compound  symmetry  measured  theory  result
pyrite-type RuS2  Pa-3  density = 6.26 g/cm³ (laurite, 298 K, X-ray cell volume)  r2SCAN  modulus of rigidity (G) 132 GPa; Young modulus 319 GPa; lateral contraction ratio ν 0.21; crystal density 6.14 g/cm^3; bulk modulus 183 GPa; universal anisotropy factor A_U 0.40
alpha-BaAl2Ge2  -  -  r2SCAN+rVV10  modulus of rigidity (G) 40 GPa; Young modulus 97 GPa
Mg2ZnN2  P6_3/mmc  -  r2SCAN  modulus of rigidity (G) 44 GPa; Young modulus 115 GPa
cubic BaSnO3  Pm-3m  shear modulus = 99.9 GPa (cubic, ceramic, 298 K, about 95% dense), Young's modulus = 244 GPa (cubic, ceramic)  r2SCAN  modulus of rigidity (G) 103 GPa; Young modulus 253 GPa